DFT results

CaPbTi2O6 in Amm2
functional: DFT (r2SCAN)
mean atomic volume: 12.7 A^3/atom

PtGeTe(1 0 0) slab in P2₁3, cubic
functional: RPBE
ΔE_CH₃* (RPBE): 0.55 eV

NdSF in P4/nmm, interstitial Nd, in the growth that favours it most
functional: r2SCAN with HSE06 band edges
remark: further charges may be stable
formation energy with the Fermi level at midgap: 3.08 eV

ZnScCrS₄ in Imma, orthorhombic, T = 300 K
functional: DFT (r2SCAN)
phononic part of the thermal conductivity for heat flow along the crystallographic a axis: 11 W/mK
κL,b: 12 W/mK
lattice thermal conductivity κl in the c direction: 12 W/mK

Ca₃EuZr₄O₁₂ in Pm, monoclinic, Eu-151 Moessbauer spectrometry
functional: DFT (r2SCAN)
isomeric shift of Eu referred to EuF₃: -11.1 mm/s
europium nuclear quadrupole coupling e²Qq: -12.81 mm/s
main component Vzz of the EFG tensor at Eu: -10.2 ×10²¹ V/m²
η of the EFG at Eu: 0.08

a-Ta₀.₅₅Ba₀.₁₉Ge₀.₁₅Si₀.₁₁O₂.₀₈
functional: r2SCAN+rVV10
remark: a learned potential made the glass
optical dielectric constant: 3.51
ε(0): 14.6

low-BaSi₂O₅ (100)/tetragonal SnO₂ (100)
functional: r2SCAN+rVV10
work of separation W_sep: 0.609 J/m2
shortest nearest-neighbour distance across the interface: 2.21 Å
dipole-induced potential shift at the interface: -3.39 eV

Y₃Cu₄Al₂ in C2/m, monoclinic
functional: DFT (r2SCAN)
main component Vzz of the EFG tensor at Al: 2.31 ×10²¹ V/m²
η of the EFG at Al: 0.84
size of the Al NMR quadrupolar coupling CQ: 8.20 MHz
Al NQR frequency ν_NQR (highest line): 2.22 MHz

Ba(VO)₂(AsO₄)₂ in Cc, monoclinic
functional: r2SCAN+U
remark: the magnetic order is undecided
magnetic moment per atom: 0.00 μB per atom

Ca₃Au₂Ga in P4/mmm, tetragonal
functional: DFT (r2SCAN)
average Bader volume of Ca: 14.1 Å^3
average Bader volume of Au: 33.4 Å^3
average Bader volume of Ga: 33.6 Å^3

Sc₂HfTiRu₂Co₂ in P4mm, tetragonal, 1/1 superlattice
functional: DFT (r2SCAN)
formation energy from the elements: -0.59 eV/atom

MgHgTe₂ in I4̄2d, tetragonal
functional: the RPA on the bulk modulus (on r2SCAN's orbitals)
bulk modulus in the random-phase approximation: 41.2 GPa